Simulation summary

A15 PbNb3 (Pm-3n)
functional: r²SCAN
unit cell volume (Z = 2): 153.3 Å³

SnCdCu2Te3Se (Cm)
functional: r²SCAN+rVV10
unit cell volume: 452.3 Å³
number of atoms in the cell: 16